First-principles data

Q: What does rev-vdW-DF2 give for a LiInSe2(11-20) slab (R-3m) (11.7 Å thick layer) (remark: doubtful: it includes the strain energy of another functional's geometry)?
A: The γ_surf is 0.55 J/m2.

Task: estimate the r2SCAN+rVV10 result for a Mg2ZnAs2(100) slab (Fdd2).
Answer: γ_surf 0.64 J/m2

Q: What does r2SCAN+U give for a CrGeSbO6(201) slab (P-42_1m)?
A: The γ_surf is 1.15 J/m2.

Task: estimate the DFT-HSE06 result for a CoAu5In4(010) slab (Cm) (8.8 Å thick layer) (remark: doubtful: it includes the strain energy of another functional's geometry).
Answer: γ_surf 0.30 J/m2

Task: estimate the DFT-r2SCAN result for a MnIrSn(211) slab (F-43m).
Answer: γ_surf 1.50 J/m2

Q: What does DFT-r2SCAN give for a Ti3Sn7O20(010) slab (Cmmm) (terminated by 5 O over Ti3Sn7O10)?
A: The γ_surf is 1.10 J/m2.

Q: What does DFT-r2SCAN give for the (010) surface of Y2WN4 (Pnma)?
A: The γ_surf is 1.32 J/m2.

Task: estimate the r2SCAN+rVV10 result for a Ba5LaS6(010) slab (C2/m) (terminated by 2 Ba over 2 S).
Answer: γ_surf 0.80 J/m2

Task: estimate the DFT-r2SCAN result for the (0001) surface of KGa3Al2SnP6 (P63mc) (remark: may be polar).
Answer: γ_surf 0.61 J/m2

Task: estimate the r2SCAN+rVV10 result for a ScGaS3(10-11) slab (P31c) (remark: perhaps lowered by a distortion).
Answer: γ_surf 0.85 J/m2

Task: estimate the DFT-HSE06 result for a LaAg3Sb2(10-10) slab (P-3m1) (8.0 Å thick layer) (remark: doubtful: it includes the strain energy of another functional's geometry).
Answer: γ_surf 0.80 J/m2

Task: estimate the DFT-r2SCAN result for the (11-20) surface of Co3CuAl2 (P3m1) (5.2 Å film) (remark: doubtful).
Answer: γ_surf 1.79 J/m2

Task: estimate the PET-OMat-S (machine-learned potential) result for a Mn2Ge(001) slab (I4/mmm) (18.4 Å thick layer).
Answer: γ_surf 0.80 J/m2

Q: What does DFT-r2SCAN give for a KFeO2(213) slab (I-42d) (remark: may be polar)?
A: The γ_surf is 0.99 J/m2.

Q: What does DFT-r2SCAN give for the (130) surface of Ca2BiVO6 (Cmc21) (ending in CaO over O)?
A: The γ_surf is 0.60 J/m2.

Q: What does DFT-r2SCAN give for a LiSr4CuNi2N4(102) slab (Fmmm) (spin polarisation off)?
A: The γ_surf is 1.02 J/m2.